At the r2SCAN+rVV10 level, AsS$_3$ in P321 shows a closest approach in energy of the next band to the lowest conduction band in the vicinity of the CBM of 0.21 eV, a m*$_e$ along the lightest axis of 1.72 m_0, a heaviest principal electron mass of 1.98 m_0, an energy separation between the CBM and the opposite-spin conduction band edge of 0.00 eV, a splitting between the lowest and next conduction bands at the conduction band minimum of 0.67 eV and a minimum splitting between the top two valence bands near the VBM of 0.73 eV.